{"formula": "FrGaO2", "sg": "I-42d", "xc": "r2SCAN meta-GGA", "bulk modulus [GPa]": 75}
{"formula": "RbSrTlCl6", "sg": "P312", "xc": "DFT (PBEsol)", "bulk modulus [GPa]": 12}
{"formula": "MnPd9Ga2", "sg": "P4/mmm", "xc": "r2SCAN meta-GGA", "bulk modulus [GPa]": 171}
{"formula": "CsAlO2", "sg": "Fd-3m", "xc": "r2SCAN meta-GGA", "bulk modulus [GPa]": 102}
{"formula": "K2NiWO2(PO4)2", "sg": "P41212", "xc": "r2SCAN+U", "bulk modulus [GPa]": 81}
{"formula": "FeV3(PO4)6", "sg": "R3", "xc": "r2SCAN+U", "bulk modulus [GPa]": 63}
{"formula": "Fe2RhIr6", "sg": "P-1", "xc": "r2SCAN meta-GGA", "bulk modulus [GPa]": 302}
{"formula": "YbAuSb", "sg": "P63mc", "xc": "r2SCAN meta-GGA", "bulk modulus [GPa]": 68}